Formula  Symmetry  Case  Functional  Result
ZnLiK₂Br₅  Cmc2₁  -  r²SCAN+rVV10  electron density-of-states effective mass 0.47 m0; NC (300 K) 8e+18 cm^-3; ΔE to next CB 0.59 eV; mh 2.2 m0; mh* (DOS) 4.5 m0; VB effective density of states at 300 K 2.4e+20 cm^-3
hexagonal CdSe  -  shear strain of +1.12% between the [11̄00] and [0001] directions  r2SCAN  E(ε) − E(0) 0.145 meV atom⁻¹; stress in shear 0.144 GPa
SrPd2In2  Pnma  -  r2SCAN  product of resistivity and electron mean free path along the least favourable axis 32.7 ×10⁻¹⁶ Ω m²
Cr₂O₃  R3̄  -  r²SCAN+U  in-plane (ab) hole effective mass 2.9 m0; mh* along c 4.8 m0
YGeF₇  P2₁/c  -  r2SCAN  bulk modulus divided by modulus of rigidity 1.51; P-wave velocity VP 5.38 km s⁻¹; sound velocity vT (shear mode) 3.19 km s⁻¹; Debye-averaged speed of sound 3.53 km s⁻¹; Debye characteristic temperature 447 K; lower limit of lattice thermal conductivity 1.2 W m⁻¹ K⁻¹
C8H8I4  P21/c  -  HSE06+D3  volume 16.0 Å3/atom
PtCd₂O₄  Pbam  -  HSE06  calculated electronic band gap 2.05 eV
Ga₄PtTb₂Si₂  I4/mmm  -  r2SCAN  resistivity ρ at 300 K 33.7 μΩ·cm
AuCuBr6  P3  -  mBEEF  calculated electronic band gap 0.00 eV
NaLi2TiF8  P2/m  -  r2SCAN  Vzz at the Na nucleus -0.91 ×10²¹ V/m²; EFG asymmetry parameter η at the Na site 0.47; abs(CQ) for Na 2.29 MHz; highest pure quadrupole resonance frequency of sodium 1.18 MHz; Vzz at the Li nucleus 0.058 ×10²¹ V/m²; EFG asymmetry parameter η at the Li site 0.30
PdPtAuZn  P4mm  -  r2SCAN  reflectivity for light of wavelength 450 nm 54 %; reflectivity for light of wavelength 550 nm 61 %; reflectivity for light of wavelength 633 nm 62 %; reflectivity for light of wavelength 650 nm 61 %
Sc₂YCs₃Se₆  C2/m  -  HSE06  calculated Eg^dir 2.87 eV; calculated band gap including spin-orbit coupling 2.17 eV; calculated SOC-corrected minimum direct gap 2.83 eV
orthorhombic IrSi  -  -  r2SCAN  nearest-neighbour bond length d(Ir–Si) 2.40 Å
Ni₂ScCaAs₂  P6₃/mmc  -  r2SCAN  Drude plasma frequency 3.51 eV; r.m.s. Fermi speed 4.63 ×10⁵ m/s; ρ0λ product 19.3 ×10⁻¹⁶ Ω m²; minimum plasma energy ħω_p 3.19 eV; Drude plasma energy (maximum over directions) 4.07 eV; ρ × λ (best axis) 12.4 ×10⁻¹⁶ Ω m²
Ga₂Sc₄N  I4/mmm  -  r2SCAN  formation energy -1.03 eV atom⁻¹
NaSrP  F-43m  -  DD-PBE0  calculated Eg^dir 2.693 eV